First-principles data

With r²SCAN, we obtain for La3Pd4Sb4 (Immm) a DOS at E$_{F}$ of 0.37 per eV per atom.